Calculated properties

Q: What does r2SCAN give for AgBC4P3N in R3m?
A: The unit-cell volume (hexagonal axes, Z = 3) is 743.7 Å³.

Q: What does PBEsol give for Tl3BiCl6 in Fm-3m?
A: The conventional cell volume (Z = 4) is 1398 Å³.

Q: What does PET-MAD-S 1.6+D3(BJ) (machine-learned potential) give for InClBr2 in P1?
A: The conventional cell volume is 237.9 Å³ and the number of formula units Z is 2.

Q: What does r2SCAN give for LiCaZrAu in F-43m?
A: The volume of the unit cell is 341.6 Å³ and the number of atoms in the cell is 16.

Q: What does r2SCAN give for KLiBe2H6 in I4/mmm?
A: The conventional cell volume is 445.6 Å³ and the number of formula units Z is 4.

Task: estimate the PET-MAD-S 1.6+D3(BJ) (machine-learned potential) result for Cu2TeCl6 in R-3.
Answer: unit-cell volume (hexagonal axes, 27 atoms) 638.6 Å³

Q: What does GFN1-xTB (tight binding) give for InGaP2 in Pmn21?
A: The unit cell volume (8 atoms) is 192.2 Å³.

Q: What does MACE-MPA-0 (machine-learned potential) give for BaNdPt4 in F-43m?
A: The unit cell volume (Z = 4) is 499.9 Å³.